{"compound": "orthorhombic ScCoSi2", "space_group": "Cmcm", "method": "r2SCAN", "volume-normalized absorption cross section of a small nanosphere in water (400–700 nm) [μm²/μm³]": 11, "volume-normalized absorption cross section of a small nanosphere in water (700–1350 nm) [μm²/μm³]": 3.8}